Computed values

With WC, we obtain for rhombohedral NiHf (R-3m, No. 166) (remark: doubtful: it includes the strain energy of another functional's geometry) a relative energy vs. the P31m polymorph of 284.9 meV/atom.